Calculated properties

KBaMnO₄ [Pnma] by r2SCAN+U => opposite-spin valence band edge below the VBM 1.26 eV, opposite-spin conduction band edge above the CBM 0.78 eV
LiMgTaO3 [Imm2] by r2SCAN+rVV10 => modulus of rigidity (G) 125 GPa, Young's modulus of elasticity 307 GPa
(100)-oriented LaInO surface [P4/nmm], d_slab = 4.0 Å by HISS+SOC (remark: doubtful) => DOS within ~0.2 eV of EF 0.425 states/eV per atom
Tl₂InSbBr₆ [R3] by r2SCAN+rVV10 => mean Bader charge on thallium atoms 0.71 e, mean Bader charge on indium atoms 0.75 e, mean Bader charge on antimony atoms 1.41 e, mean Bader charge on bromine atoms -0.60 e
KAu₄In₂ [I4/mcm] by r²SCAN => spectral width of the indefinite-permittivity range 0.00 eV, average interband ε₂ between 800 and 2500 nm 30
ordered ZnS₀.₅Se₀.₅ [R3m] by PBEsol+D3 => reciprocal of the direction-averaged inverse hole effective mass 0.293 m₀
LaCoRuGa2 [I-4m2] by r²SCAN => mean Bader charge on lanthanum atoms 1.55 e, mean Bader charge on cobalt atoms -0.37 e, mean Bader charge on ruthenium atoms -0.84 e, mean Bader charge on gallium atoms -0.17 e
cubic boron monoarsenide [F4̄3m], As-site vacancy (VAs) by HSE06 (remark: v_As(+1) can rearrange into a lower defect; v_As(0) can rearrange into a lower defect) => (+/0) thermodynamic transition level above the valence band edge 0.87 eV, (+/0) thermodynamic transition level below the conduction band edge 0.96 eV
Au₃In [Pmmn] by r²SCAN => maximum distance from In to its first-shell neighbors 3.035 Å
Ti3Mo [Fm-3m] by r²SCAN => Mo atomic magnetic moment μ(Mo) -0.51 μ_B
Sr₃Al₂ZrO₉ [P3̄m1] by r²SCAN => compression modulus 161 GPa
ordered Sr₀.₅Ca₀.₅Te [P4/mmm], calculated at 600 K by r2SCAN+rVV10 => 50% quantile of the κL-weighted phonon frequency distribution for a 100 nm grain size 63 cm^-1, 90% quantile of the κL-weighted phonon frequency distribution for a 100 nm grain size 107 cm^-1
Ba3ZnRu2O9 [P-3m1], at 600 K by r²SCAN => third- to second-order force ratio F3/F2 in percent at classical thermal displacements 23, percentage contribution of four-phonon processes to the scattering of heat-carrying phonons 13, Wigner coherence term as a percentage of total κL 23
NbPd₆Cu₅ [Cmmm] by r²SCAN => 400–700 nm absorption cross section per volume of a sphere in water in the small-particle limit 12 μm²/μm³, 700–1350 nm absorption cross section per volume of a sphere in water in the small-particle limit 3.2 μm²/μm³
Cs₂GeCl₄ [Cmcm] by r2SCAN+rVV10 => compression modulus 17 GPa
Y2ZrSi2 [P4/mbm] by r²SCAN => average volume per atom 22.4 Å³/atom
thortveitite-type scandium digermanate, under 3 GPa by HSE06+BSE => median energy of optical transitions 8.339 eV
Sc₂MgZr₂ [P3̄m1] by r²SCAN => CIE L* 81, color coordinate a* -1, CIELAB b* -2, chroma in the CIE L*a*b* colour space 3
Ag2AlGaO4 [R-3m] by MACE-MPA-0+D3(BJ) (machine-learned potential) => compression modulus 155 GPa
Y₆NiTe₂ [P6̄2m] by r2SCAN+rVV10 => density of electronic states at εF 0.69 per eV per atom
K₃YSb₂O₆ [P3̄m1] by r²SCAN => energy spacing of the two uppermost valence bands 0.55 eV
spinel zinc chromite by PBE+U => calculated energy gap 2.80 eV
ZrCuGaGe [P4/nmm] by r²SCAN => EFG asymmetry parameter η at the Ga site 0.00, unsigned quadrupole coupling constant (QCC) of Ga 14.8 MHz, highest-frequency Ga NQR line 7.42 MHz, electric field gradient Vzz at Ge 12.8 ×10²¹ V/m², EFG asymmetry parameter η at the Ge site 0.00, unsigned quadrupole coupling constant (QCC) of Ge 60.5 MHz
Rb₂MgPo₂ [Ibam] by r2SCAN+rVV10 => energy spacing of the two uppermost valence bands 0.13 eV
NbCrN on CdZnTe2(001) by r²SCAN => areal energy density of the interface 0.30 J m⁻²
HfV₂AlIn₃ [Fmm2] by LDA (remark: doubtful: it includes the strain energy of another functional's geometry) => ΔH_mix relative to HfV₂In₄ (I4/mmm) and HfV₂Al₄ (I4/mmm) 13.99 meV per atom
CaIn(BO₃)₂ [R3̄] by r²SCAN => single-crystal elastic constant C15 -9.2 GPa
zinc telluride (ZnTe) [P6₄22], uniaxially strained by -0.8% along [11̄00] by PBEsol => strain energy 0.493 meV per atom, uniaxial normal stress (compression negative) -0.549 GPa
diyttrium tritelluride (Y₂Te₃) [C2/m] by r2SCAN+D4 => calculated energy gap 1.10 eV
(109)-oriented Mn₄Fe₂Ga₃ surface [I4/mmm] by r²SCAN => surface energy σ 1.51 J m⁻²
(0001)-oriented Pd₂CuSn₄ surface [R3̄m], d_slab = 9.0 Å by r²SCAN => DOS within ~0.2 eV of EF 0.589 states/eV per atom
AlSb(110) (F4̄3m) on top of Ba₂BiSbO₆(101̄4) (R3̄) by r2SCAN+rVV10 with HSE06 band edges => valence band offset of AlSb with respect to Ba₂BiSbO₆ 1.51 eV